r2SCAN meta-GGA predicts that MgMoO4 (I41/a) has a unit cell volume of 260.5 Å³ and a number of formula units Z of 4. r2SCAN meta-GGA gives cubic HfPtBa₂O₆ (Fm3̄m) a unit cell volume of 548.8 Å³ and a number of formula units Z of 4. DFT (PBEsol) gives trigonal Si₃C₂Ge (P3m1) a unit cell volume of 76.98 Å³, a number of atoms in the cell of 6 and a volume per atom of 12.83 Å³. r2SCAN meta-GGA predicts that monoclinic TaMgLaCaO₆ (Pc) has a unit cell volume (Z = 2) of 246.4 Å³. DFT (PBEsol) gives rhombohedral YInK₂I₆ (R3) a unit cell volume (hexagonal axes) of 1346 Å³, a number of atoms in the cell of 30 and a volume per atom of 44.88 Å³. r2SCAN meta-GGA gives rhombohedral Ba₆AsH₆I₃ (R3̄m) a unit cell volume (hexagonal axes, Z = 3) of 1363 Å³ and a volume per atom of 28.39 Å³. r2SCAN meta-GGA predicts that trigonal Al₂Cr₃TiC₂ (P3m1) has a unit cell volume (Z = 1) of 94.88 Å³. rev-vdW-DF2 predicts that monoclinic SrAs₂F₈ (C2/m) has a unit cell volume (Z = 2) of 332.5 Å³.